Simulation summary

LiGaGe2Se6 (space group #9), (110) surface plane by r2SCAN -> surface energy per unit area 0.23 J/m²